Simulation summary

When In3As2Sb [I-4m2] is calculated with TPSS, the unit cell volume is 377.4 Å³ and the number of formula units Z is 2.